When monoclinic HfSnZrSe5Te (space group Cm, no. 8) is calculated with r2SCAN, the mean density of states in a window of roughly ±0.4 eV centred on EF is 0.144 states/eV per atom.
We ran vdW-DF-cx on orthorhombic La5CoAu2 (space group Pbam, no. 55) and found that its mean density of states in a window of roughly ±0.4 eV centred on EF is 1.078 states/eV per atom.
When tetragonal BaSrCa4La2Ni2 (space group I4/mmm, no. 139) is calculated with r2SCAN, the mean density of states in a window of roughly ±0.4 eV centred on EF is 0.875 states/eV per atom, the highest Γ-point phonon frequency of the simulation cell is 183.7 cm^-1 and the mixing energy relative to SrCa2LaNi and BaCa2LaNi in the P4/mmm structure is 0.223 meV/atom.
We ran LDA on hexagonal TiMoN2 (space group P6_3/mmc, no. 194) and found that its mean density of states in a window of roughly ±0.4 eV centred on EF is 0.419 states/eV per atom.
When monoclinic MnGeSe4 (space group P2/m, no. 10) (spins ferromagnetic) is calculated with r²SCAN+rVV10, the mean density of states in a window of roughly ±0.4 eV centred on EF is 0.309 states/eV per atom, the spin polarization around the Fermi energy is 17.11 % and the largest single-site spin moment (m_max) is 3.162 μ_B.
When tetragonal PdPtNi2Ge2 (space group P4mm, no. 99) is calculated with optB88-vdW, the mean density of states in a window of roughly ±0.4 eV centred on EF is 0.249 states/eV per atom.
We ran r2SCAN on V_Co^0 (9-fold site) in monoclinic NbCo2Te3 (space group P2_1/m, no. 11) (24-atom cell) and found that its mean density of states in a window of roughly ±0.4 eV centred on EF is 0.513 states/eV per atom, its spin polarization around the Fermi energy is -38.81 %, its net spin magnetization integrated over the cell is 8.378 μ_B and its largest single-site spin moment (m_max) is 1.677 μ_B.
When SbAs (space group Pmma) (Pmma order with 33% unlike pairs) is calculated with r²SCAN+rVV10 (remark: doubtful), the mean density of states in a window of roughly ±0.4 eV centred on EF is 0.179 states/eV per atom.
When Co_Pt in tetragonal PtPdCuSn (space group I-4m2, no. 119) (1 in 8) is calculated with r²SCAN+rVV10, the mean density of states in a window of roughly ±0.4 eV centred on EF is 0.364 states/eV per atom.
We ran r2SCAN on Rb substituting for Ba (12-fold site) in Ba2CaAu (space group R3m) (12.5% Rb) and found that its mean density of states in a window of roughly ±0.4 eV centred on EF is 1.029 states/eV per atom.
When P_N (site 1 of 2) in hexagonal Zr3CN2 (space group P-6m2, no. 187) (1 in 12) is calculated with LDA (remark: doubtful: the average over energy may be far from the value at the Fermi level itself, and can even change the other way), the mean density of states in a window of roughly ±0.4 eV centred on EF is 0.280 states/eV per atom.
When Ag substituting for Ni (site 6 of 7) in Co6Ni7Cu (space group P3m1) (14.3% Ag) is calculated with PBEsol, the mean density of states in a window of roughly ±0.4 eV centred on EF is 1.085 states/eV per atom, the spin polarization around the Fermi energy is -63.12 % and the largest single-site spin moment (m_max) is 1.755 μ_B.
We ran optPBE-vdW on Mo_Ni^0 (next to 12 Ni) in cubic MoNi7 (space group Fm-3m, no. 225) (32-atom cell) and found that its mean density of states in a window of roughly ±0.4 eV centred on EF is 1.285 states/eV per atom, its spin polarization around the Fermi energy is -6.39 % and its largest single-site spin moment (m_max) is 0.341 μ_B.
We ran rVV10 on hexagonal TaNb2WS8 (space group P-6m2, no. 187) and found that its mean density of states in a window of roughly ±0.4 eV centred on EF is 0.541 states/eV per atom.
When monoclinic Cu10InSn (space group C2/m, no. 12) (-2.4% biaxial strain in the (010) plane) is calculated with HSE12s (remark: doubtful), the mean density of states in a window of roughly ±0.4 eV centred on EF is 0.207 states/eV per atom.
We ran WC on cubic ScN and found that its mean density of states in a window of roughly ±0.4 eV centred on EF is 0.041 states/eV per atom, its VRH shear modulus G is 166.6 GPa, its Hill Young's modulus EH is 396.7 GPa, its c11 is 427.9 GPa, its c12 is 106.5 GPa and its c44 is 170.7 GPa.
When V_Sc^0 (8-fold site) in rhombohedral Sc4Rh2CuZn (space group R-3m, no. 166) (32-atom cell) is calculated with HSE06, the mean density of states in a window of roughly ±0.4 eV centred on EF is 0.517 states/eV per atom.
We ran PBEsol on N_i^0 in orthorhombic Ti5NbRu6 (space group Immm, no. 71) (24-atom cell) and found that its mean density of states in a window of roughly ±0.4 eV centred on EF is 0.452 states/eV per atom.
We ran r2SCAN on La2CuAuZn4Ge2 (space group Amm2) and found that its mean density of states in a window of roughly ±0.4 eV centred on EF is 0.373 states/eV per atom, its highest Γ-point phonon frequency of the simulation cell is 237.8 cm^-1 and its mixing energy relative to LaAuZn2Ge and LaCuZn2Ge in the I4mm structure is -2.911 meV/atom.
We ran LDA on Ta2Fe2MoNi (space group C2/m) and found that its mean density of states in a window of roughly ±0.4 eV centred on EF is 1.114 states/eV per atom, its spin polarization around the Fermi energy is 3.33 % and its largest single-site spin moment (m_max) is 0.508 μ_B.
We ran SG4 on V9MoW (space group Cm) (at 4.5 GPa) and found that its mean density of states in a window of roughly ±0.4 eV centred on EF is 1.331 states/eV per atom.
When Zr4CuAs (space group P4/mcc) is calculated with MS-B86bl, the mean density of states in a window of roughly ±0.4 eV centred on EF is 0.897 states/eV per atom.
We ran HSE06 on Pb substituting for Cu in CaCu2O3 (space group Pmmn) (1 in 16) and found that its mean density of states in a window of roughly ±0.4 eV centred on EF is 0.183 states/eV per atom.
We ran AM05 on Be_Al in cubic Pt3Al (space group Pm-3m, no. 221) (1 in 8) and found that its mean density of states in a window of roughly ±0.4 eV centred on EF is 0.630 states/eV per atom.
When Ti2Al3Pt3 (space group Pmmn) is calculated with PBEsol, the mean density of states in a window of roughly ±0.4 eV centred on EF is 0.663 states/eV per atom, the VRH shear modulus G is 73.18 GPa, the Hill Young's modulus EH is 191.5 GPa, the highest Γ-point phonon frequency of the simulation cell is 336.1 cm^-1, the Poisson's ratio (Hill) is 0.309 and the speed of sound (longitudinal, polycrystalline) is 5.019 km s⁻¹.
When orthorhombic HfMoGe (space group Pnma, no. 62) (+1% uniaxial strain along [010]) is calculated with HSE06, the mean density of states in a window of roughly ±0.4 eV centred on EF is 0.322 states/eV per atom, the strain energy is 0.715 meV/atom and the σ (uniaxial, tension positive) is 1.436 GPa.
We ran rMS-RPBEl on tetragonal ZrRu2SiGe (space group P4/mmm, no. 123) (1 + 1 superlattice) (remark: doubtful: the k-mesh, or the interpolation on it, may be too coarse) and found that its mean density of states in a window of roughly ±0.4 eV centred on EF is 0.436 states/eV per atom.
When K8Na3Tl13 (space group R-3m) is calculated with r²SCAN+SOC, the mean density of states in a window of roughly ±0.4 eV centred on EF is 0.330 states/eV per atom.
When Ge_In in tetragonal Ba2Mg4InGa3 (space group P-4m2, no. 115) (1 in 4) is calculated with HISS, the mean density of states in a window of roughly ±0.4 eV centred on EF is 0.507 states/eV per atom.
We ran PBEsol on Al_Si (site 1 of 3) in trigonal Ti3Mo2Si3C8 (space group P3m1, no. 156) (16.7% Al) and found that its mean density of states in a window of roughly ±0.4 eV centred on EF is 0.344 states/eV per atom.
We ran LDA (VWN) on monteponite (CdO) and found that its mean density of states in a window of roughly ±0.4 eV centred on EF is 0.310 states/eV per atom.
When Mo2RhCo (space group I4/mmm) is calculated with LDA, the mean density of states in a window of roughly ±0.4 eV centred on EF is 0.744 states/eV per atom.